Computed values

## CsCeIn₂Cl₆ (R3, rhombohedral)
r2SCAN+U results
unit-cell volume (hexagonal axes): 1111 Å³
number of atoms in the cell: 30

## Ga₂AlP₂As (P3̄m1, trigonal)
GGA-PBEsol results
unit-cell volume (6 atoms): 102.3 Å³

## VCd₃Ga₃ (R3̄m, rhombohedral)
GAM results
unit-cell volume (hexagonal axes, Z = 3): 418.2 Å³

## GeIrSe (Pca2₁, orthorhombic)
r2SCAN+rVV10 results
unit-cell volume: 214.6 Å³
number of atoms in the cell: 12